Simulation summary

Calculations on AlIr3Pr2 (P6_3/mmc) with r²SCAN yield a cell volume V (12 atoms) of 226.9 Å³ and a volume per atom of 18.91 Å³.
Calculations on Ba3Sn2O9H4 (C2) with r2SCAN+rVV10 yield a unit cell volume (36 atoms) of 434.5 Å³.
With PBEsol, we obtain for YPS4 (yttrium thiophosphate) (I-4) a volume of the unit cell of 264.7 Å³, a number of formula units Z of 2 and a volume per atom of 22.06 Å³.
With LDA, we obtain for SrMnCl4 (P2/m) a cell volume (6 atoms) of 146.0 Å³.
With PBEsol, we obtain for Al3PAsSb (Cm) a cell volume V (12 atoms) of 286.5 Å³.
Calculations on rock-salt thorium mononitride with r²SCAN yield a unit cell volume (8 atoms) of 138.1 Å³ and a volume per atom of 17.27 Å³.
With PBEsol, we obtain for CuAu-ordered Ga2AsSb (P-4m2) a conventional cell volume of 103.0 Å³ and a number of formula units Z of 1.
With MACE-MPA-0 (machine-learned potential), we obtain for YTi2Al4 (I4/mmm) a volume of the conventional unit cell (14 atoms) of 255.4 Å³.
With r²SCAN, we obtain for HfCrRuAl (F-43m) a unit-cell volume of 247.4 Å³ and a number of formula units Z of 4.
Calculations on AuCu3InBi (P-6m2) with r²SCAN yield a unit cell volume of 109.9 Å³ and a number of formula units Z of 1.
Calculations on SrSeO3 (strontium selenite) (P1) with r²SCAN yield a unit-cell volume of 605.1 Å³ and a number of atoms in the cell of 30.
With r²SCAN, we obtain for Al2Cu2S3Te (C2) a unit cell volume of 325.4 Å³ and a number of formula units Z of 2.
With r²SCAN, we obtain for Rb2SnSi3O9 (P63/m) a volume of the conventional unit cell (30 atoms) of 427.8 Å³.
Calculations on MgCd3TeSe3 (P1) with HSE06 yield a conventional cell volume of 239.1 Å³ and a number of formula units Z of 1.
Calculations on NaLi11CuAu5Sn6 (P3m1) with r2SCAN+rVV10 yield a conventional cell volume (24 atoms) of 405.6 Å³.
Calculations on Ba2AlNbO6 (Fm-3m) with r²SCAN yield a unit cell volume (Z = 4) of 507.2 Å³ and a volume per atom of 12.68 Å³.